According to r2SCAN, OsNbO₄ in P2₁2₁2 has a unit-cell volume (Z = 2) of 131.8 Å³ and a volume per atom of 10.98 Å³.
According to MACE-MPA-0 (machine-learned potential), InS in Pnnm has a unit cell volume of 199.4 Å³, a number of formula units Z of 4 and a volume per atom of 24.92 Å³.
According to PET-OMat-S (machine-learned potential), Nb3CrAl2C2 in P3m1 has a volume of the conventional unit cell (Z = 1) of 111.8 Å³ and a volume per atom of 13.97 Å³.
At the PBE level, Mg₂CdZnO₄ in Cm shows a volume of the conventional unit cell of 213.3 Å³, a number of formula units Z of 2 and a volume per atom of 13.33 Å³.
At the SCAN level, Tl2CeP2S7 in P21/c shows a unit cell volume (48 atoms) of 1246 Å³.
At the HSE06 level, ZnSn(BO₃)₂ in R3̄ shows a unit-cell volume (hexagonal axes) of 290.1 Å³ and a number of atoms in the cell of 30.
According to PBEsol, CaNbOsGa in F4̄3m has a unit cell volume of 264.9 Å³, a number of atoms in the cell of 16 and a volume per atom of 16.56 Å³.
According to PBEsol, Mo₂CrN in P6₃/mmc has a conventional cell volume of 97.17 Å³, a number of atoms in the cell of 8 and a volume per atom of 12.15 Å³.
At the PBEsol level, Nb₃BC₃ in Imm2 shows a volume of the conventional unit cell (14 atoms) of 145.1 Å³ and a volume per atom of 10.36 Å³.
At the r2SCAN level, CaTi₄Rh₅ in P4/mmm shows a unit cell volume of 158.7 Å³ and a number of formula units Z of 1.
At the PET-OMat-S (machine-learned potential) level, BaZn₄La in F4̄3m shows a unit cell volume of 555.5 Å³ and a number of formula units Z of 4.
According to LDA, chalcopyrite ZnGeAs₂ has a cell volume of 347.0 Å³ and a number of atoms in the cell of 16.
At the HSE06 level, olivine-type NaSmGeO₄ shows a volume of the conventional unit cell (28 atoms) of 408.0 Å³.
At the PBEsol level, Hf₂NiAs in P2₁/m shows a volume of the unit cell of 133.7 Å³ and a number of formula units Z of 2.
At the r2SCAN+D3(BJ)-ATM level, Ti₆PdPt in Pm3̄ shows a volume of the unit cell of 126.1 Å³ and a number of atoms in the cell of 8.
At the PET-OMAD-S (machine-learned potential) level, ZrCo₆Ge₆ in P6/mmm shows a unit cell volume (Z = 1) of 165.6 Å³.